First-principles data

Cd8Te7S in P-42m
functional: r²SCAN
calculated Kane energy parameter of the lowest vertical band-to-band transition: 10.65 eV